First-principles data

## monoclinic Be2 Mg1 Te3 [Cc, no. 9]
diffusion Monte Carlo on cohesion (with LDA's fixed nodes, against r²SCAN) results
DMC correction to E_coh: -0.05 eV/atom

## BaAlO(BO3) [P-6]
diffusion Monte Carlo on cohesion (with LDA's fixed nodes, against r²SCAN+rVV10) results
DMC correction to E_coh: -0.21 eV/atom

## ReO3-type scandium fluoride
diffusion Monte Carlo on cohesion (with LDA's fixed nodes, against r²SCAN+rVV10) results
DMC correction to E_coh: -0.07 eV/atom